Calculated properties

Calculations on AlAu₂Y (space group P6₃/mmc) with the Boltzmann equation for a metal (r²SCAN, scaled by Ziman's formula, with PBEsol's spin-orbit correction) yield a r2SCAN Ziman electron-phonon resistivity at 77 K, SOC-corrected where applicable of 5.66 μΩ·cm.
Calculations on NiLuSi₃ (space group Cmmm) (spin-orbit: if heavy) with the Boltzmann equation for a metal (r²SCAN, scaled by Ziman's formula, with PBEsol's spin-orbit correction) yield a r2SCAN Ziman electron-phonon resistivity at 77 K, SOC-corrected where applicable of 3.27 μΩ·cm.
Calculations on Li8CdTl3 (space group Cm) with the Boltzmann equation for a metal (r²SCAN, scaled by Ziman's formula, with PBEsol's spin-orbit correction) yield a r2SCAN Ziman electron-phonon resistivity at 77 K, SOC-corrected where applicable of 5.50 μΩ·cm.